Calculated properties

orthorhombic Fe3Rh (Immm, #71) by r²SCAN → conventional cell volume (Z = 2) 100.9 Å³